Compound, Space group, Case, Functional, Remark, Result
tantalum(V) nitride, Cmcm, "tantalum-site tungsten, 8f (0, 0.13, 0.56), at equilibrium with the competing phases the host would decompose into", r2SCAN with HSE06 band edges, -, energy of formation for net charge -1 with the electron chemical potential at the VBM 3.65 eV; energy of formation for net charge -2 with the electron chemical potential at the VBM 6.01 eV; energy of formation for net charge -3 with the electron chemical potential at the VBM 8.78 eV
amorphous Ge40Sb23Te37, -, -, r2SCAN with HSE06's shift, a learned potential made the glass, refractive index at a wavelength of 1550 nm 5.217
Sr2La2MgSn3O12, P1, (001) surface, r2SCAN, -, surface formation energy 1.43 J m⁻²
Fr3Rb2AuSb2, R-3m, -, r2SCAN+rVV10, -, density-of-states mass of conduction electrons 0.18 m0; Nc at 300 K 1.9e+18 per cm³; energy offset of the second conduction band from the first 0.76 eV; effective mass (holes) 1.2 m0; hole DOS mass mdh 3.7 m0; effective density of states for holes at T = 300 K 1.8e+20 per cm³
YHf2P3, Immm, -, r2SCAN, -, formation energy from the elements -1.52 eV atom⁻¹
Ca2Pd3PtGe4, P-4m2, -, r2SCAN, -, absorptive part of the interband relative permittivity at 3 eV 4.6; absorptive part of the interband relative permittivity at 5 eV 7.3
Sc2V4O9, P2/c, -, r2SCAN+U, -, average Sc vibrational frequency ωav 282 cm-1; average V vibrational frequency ωav 284 cm-1; average O vibrational frequency ωav 437 cm-1
RbYZnSe3, Cmcm, -, r2SCAN+rVV10, -, average Bader volume of Rb 28.0 Å³; average Bader volume of Y 14.9 Å³; average Bader volume of Zn 14.2 Å³; average Bader volume of Se 37.0 Å³
Zr6RuGe2, P-62m, -, r2SCAN, -, electric field gradient Vzz at Ru 12.5 ×10²¹ V/m²; quadrupole asymmetry parameter for ruthenium 0.00; magnitude of CQ(Ru) 139 MHz; highest ν_NQR(Ru) 41.8 MHz; electric field gradient Vzz at Ge 5.22 ×10²¹ V/m²; quadrupole asymmetry parameter for germanium 0.00
Ti3Si2, P4/mbm, -, r2SCAN, -, Ti 3d projected DOS at the Fermi level (states/eV per Ti atom) 1.09; Si 3p projected DOS at the Fermi level (states/eV per Si atom) 0.11
Ag5InF8, C2/m, -, HSE06, -, calculated minimum vertical gap between the valence and conduction bands 2.33 eV; calculated electronic band gap Eg with SOC included 2.25 eV
In2SSe2, I4_1md, -, sX-LDA, -, calculated widest DOS gap near the Fermi level EF 1.944 eV; calculated E_LUMO − E_HOMO 1.944 eV
CuSbS3, R-3, -, r2SCAN+SOC, "The undoped crystal's own electrons and holes change the coefficient by 10 μV/K or more up to 10¹⁸ per cm³ at 300 K, up to 10¹⁹ at 600 K and up to 10²⁰ at 900 K, and the second set's often at heavier doping and lower temperature too. Those values, of which some even have their sign reversed, hang on the gap, and on giving electrons and holes the same relaxation time. r2SCAN usually makes a gap too narrow. HSE06 gives these bands a gap of 0.86 eV", intrinsic carrier concentration at 300 K 4.3e+16 per cm³; intrinsic carrier concentration at 600 K 3.4e+18 per cm³; intrinsic carrier concentration at 900 K 2.1e+19 per cm³
Hf2Zr2FeCoNi2, Amm2, 1/1 superlattice, r2SCAN, -, volume 16.0 A^3/atom
P6/mmm SrAg5(10-10) on C2/c SrSiO3(11-1), -, -, r2SCAN+rVV10, this method failed a lab check: work of separation, W_sep 0.776 J m⁻²
Tl2Ag2NpS4, C2/m, 237Np Mössbauer spectrum, r2SCAN, -, Np isomer shift relative to NpAl2 1 mm/s